With PET-OMAD-S (machine-learned potential), we obtain for Pd7Tl (I4/mmm) a formation energy of -0.10 eV/atom.
Calculations on SrPu3V4O16 (P-4m2) with r²SCAN+U yield a formation energy of -3.00 eV/atom.
Calculations on Ti4PdC2 (Cmcm) with DFT-r2SCAN yield a formation energy of -0.75 eV/atom.
With DFT-r2SCAN, we obtain for BiTi2TaO8 (C2/m) a formation energy of -2.76 eV/atom.
With r²SCAN+D4+SOC, we obtain for ordered P2Se0.25S0.75 (P1) (remark: doubtful: it includes the strain energy of another functional's geometry) a formation energy of -0.05 eV/atom.
With DFT-r2SCAN, we obtain for GdAgP4O12 (P21/c) a formation energy of -2.44 eV/atom.
Calculations on LaNi2Cu (R-3m) with DFT-r2SCAN yield a formation energy of -0.23 eV/atom.
With r²SCAN+rVV10, we obtain for PrPdI (P-3m1) a formation energy of -1.17 eV/atom.
Calculations on Ag2HgGeSe2Te2 (P1) (P1 order with 50% unlike pairs) with DFT-PBEsol yield a formation energy of -0.05 eV/atom.
Calculations on Y4MgAl12 (Im-3m) with DFT-r2SCAN yield a formation energy of -0.38 eV/atom.
Calculations on NH4NaLi2(SO4)2 (C2) with DFT-r2SCAN yield a formation energy of -1.55 eV/atom.
Calculations on PoSbBr (P3m1) with rVV10 yield a formation energy of -0.47 eV/atom.
With SCAN, we obtain for In4AlP2N3 (Imm2) (remark: doubtful: it includes the strain energy of another functional's geometry) a formation energy of -0.21 eV/atom.
With DFT-r2SCAN, we obtain for La2Mg3Ni2Zn (Cm) a formation energy of -0.25 eV/atom.
Calculations on Li2GeSiS4 (Fmm2) with SCAN yield a formation energy of -0.96 eV/atom.
Calculations on V5Se8 (C2/m) with r²SCAN+rVV10 yield a formation energy of -0.99 eV/atom.